First-principles data

When ClCr3O12Sr5 (P6_3, hexagonal) is calculated with r²SCAN+U, the magnetic moment is 3.00 μB/formula unit.

When FeO5ScZn2 (P6_3mc, hexagonal) is calculated with r²SCAN+U, the total spin moment is 0.00 μB per formula unit.